orthorhombic Pb4Sn3S7 in Imm2 by PET-OMat-S (machine-learned potential) → cell volume V 732.8 Å³, number of atoms in the cell 28
Ti8Ni in I4/mmm by DFT-r2SCAN → volume of the conventional unit cell (18 atoms) 290.8 Å³
rhombohedral GeO (germanium monoxide) in R3 by DFT-r2SCAN → volume of the unit cell (hexagonal axes) 363.1 Å³, number of atoms in the cell 24, volume per atom 15.13 Å³
Mg2Cd2SSe3 in Cm by DFT-HSE06 → unit cell volume 426.9 Å³, number of formula units Z 2, volume per atom 26.68 Å³